## orthorhombic Ta6CrMo5 (Immm, #71), +3% biaxial strain in the (010) plane
HSE12 results
computed E_g: 0.00 eV

## hexagonal Li4IrCu (P6/mmm, #191)
DFT (r2SCAN) results
computed E_g: 0.00 eV

## LaTi0.25Cr0.75O3 (Pnma, #62), random-alloy phase
hybrid DFT (HSE06) results
computed E_g: 2.10 eV

## hexagonal Ti4AuZnC2 (P-6m2, #187)
hybrid DFT (HSE06) results
computed E_g: 0.00 eV